Computed values

At the r2SCAN meta-GGA level, tetragonal Ga3InZn4Ba2 (P-4m2) shows an absolute value of eQV_zz/h at the indium nucleus of 192 MHz and a maximum indium nuclear quadrupole resonance (NQR) frequency of 31.9 MHz.
According to r2SCAN+rVV10, triclinic C28H14F10N4 (P-1) has a mh* (15° from b) of 10 m₀ and a valence-band hole effective mass at an angle of 16° to the reciprocal axis a* of 23 m₀.
At the r2SCAN+U level, triclinic AlCoF6 (P-1) shows a shear elastic modulus of 49.4 GPa, a Young's modulus E of 107 GPa, a Poisson's ratio of 0.08, a ρ of 3.71 g/cm³, a bulk modulus B of 35.5 GPa and a universal anisotropy of 2.8.
According to r2SCAN+U, monoclinic Cu5Cr2O18P4 (C2/m) has a theoretical direct band gap of 1.11 eV.
According to HSE06 hybrid DFT, cubic palladium diselenide (Pa-3) (at p = 6 GPa) has a theoretical band gap Eg of 0.00 eV. In experiments on PdSe2 (orthorhombic, Pbca), the band gap is 0.4 eV (polycrystal, thermal gap, p-type).
At the derived from HSE06, and from the study of self-trapping (r2SCAN+rVV10, with the carrier's self-interaction removed), with any spin-orbit correction level, 3R-CuYO2 shows a theoretical band gap (including any spin-orbit correction) minus the self-trapped hole level depth of 3.25 eV.
At the r2SCAN+rVV10 level, triclinic C15H24N2O4 (P1) shows an electron effective mass m* of 1.80 m₀.
At the r2SCAN meta-GGA level, orthorhombic Al2Ag10Sr (Fmmm) shows a silver 4d occupation number per atom of 9.8, an occupied Ag 4d band center relative to the Fermi level of -5.07 eV, an aluminum 3p occupation number per atom of 2.7 and an occupied Al 3p band center relative to the Fermi level of -3.54 eV.
According to r2SCAN+rVV10, FrLiSe (P4/nmm) has a conduction-band density-of-states effective mass of 0.24 m₀, an effective density of states at the conduction band edge at 300 K of 2.9e+18 per cm³, an energy separation to the next conduction band of 0.12 eV, a mh of 1.5 m₀, a valence-band density-of-states effective mass of 3.6 m₀ and an effective DOS Nv (T = 300 K) of 1.7e+20 per cm³.
At the r2SCAN with HSE06 band edges level, interstitial oxygen in 4H-silicon carbide (P6_3mc) (at the defect's most favorable μ limit) (remark: further charges may be stable) shows an E_form at the VBM (q = 0) of 5.38 eV, an E_form at the VBM (q = -1) of 8.83 eV and an E_form at the VBM (q = -2) of 10.35 eV.
At the HSE06 hybrid DFT level, Ga2SiSe (Pmm2) (remark: doubtful: it includes the strain energy of another functional's geometry) shows an energy per atom referenced to the I-42d atomic arrangement of 7.574 meV atom⁻¹.
At the r2SCAN meta-GGA level, tetragonal IrFe (I4_1/amd) shows a dNN(Fe–Ir) of 2.60 Å.
According to r2SCAN+rVV10, the 1T-TaSe2/1L Bi2Se3 contact has a rigid work of separation of 0.267 J/m2, an interlayer spacing at the contact of 3.284 Å and a contact work function of 4.843 eV.
According to r2SCAN+rVV10, orthorhombic BaCl2 (Pnma) has an elastic constant C44 of 10.8 GPa, an elastic constant C55 of 15.7 GPa and an elastic constant C66 of 20.6 GPa.
According to HISS, trigonal V2TaSiC4 (P3m1) (+1% (10-10) biaxial strain) has an electronic density of states near the Fermi level (within about 0.2 eV) of 0.383 states/eV per atom, a ΔE vs. the undeformed cell of 3.064 meV atom⁻¹ and an average of the two in-plane principal stresses (tension taken as positive) of 4.178 GPa.
According to r2SCAN meta-GGA, cubic RuCoLa6Ca2 (Fm-3m) has an ωp of 2.48 eV, a Fermi velocity vF (rms) of 2.82 ×10⁵ m/s, an electrical resistivity times electron MFP of 26.2 ×10⁻¹⁶ Ω m² and a transport spin polarization Pt of -13 %.
At the r2SCAN meta-GGA level, tetragonal GaPtRhMn (I-4m2) shows a gallium 4s occupation number per atom of 1.2, an occupied Ga 4s band center relative to the Fermi level of -7.68 eV, a gallium 4p occupation number per atom of 2.4 and an occupied Ga 4p band center relative to the Fermi level of -4.42 eV.
At the DFT (PBEsol) level, hexagonal Sc3In (P63/mmc) shows an electronic density of states near the Fermi level (within about 0.2 eV) of 1.922 states/eV per atom.
According to HSE06 hybrid DFT, substitutional magnesium on the sodium site in orthorhombic sodium monouranate (Pbam) (1 in every 8 substituted) has a substitution energy E_sub of -0.31 eV.
At the r2SCAN meta-GGA level, Sr6ScGa(BO3)6 (R-3) shows a u_rms of B along c at 298 K of 0.071 Å, an rms thermal displacement of B atoms normal to the c axis at 298 K of 0.076 Å, a u_rms of O along c at 298 K of 0.081 Å and an rms thermal displacement of O atoms normal to the c axis at 298 K of 0.089 Å.
At the r2SCAN meta-GGA level, triclinic Ti5Pb5O14 (P1) shows a formation energy relative to the convex hull of 104 meV atom⁻¹, a cohesive energy per atom of 5.65 eV atom⁻¹, a ρ of 7.40 g/cm³ and a ΔHf (incl. SOC) of -2.373 eV atom⁻¹.
At the r2SCAN meta-GGA level, La3Zn2Ga (P4/mmm) shows a mean Bader atomic volume of lanthanum of 25.4 Å3, a mean Bader atomic volume of zinc of 27.1 Å3 and a mean Bader atomic volume of gallium of 29.1 Å3.
According to BEEF-vdW, a neutral gallium-on-copper antisite defect in tetragonal GaCd2CuTe4 (I-42m) (32 atoms per supercell, pure elements as reference) (remark: doubtful: it includes the strain energy of another functional's geometry) has a defect formation enthalpy ΔHf of 1.18 eV.
According to r2SCAN+rVV10, triclinic C9H12BIO5 (P-1) has an elastic constant C45 of -1.2 GPa, an elastic constant C46 of -2.7 GPa and an elastic constant C56 of 4.3 GPa.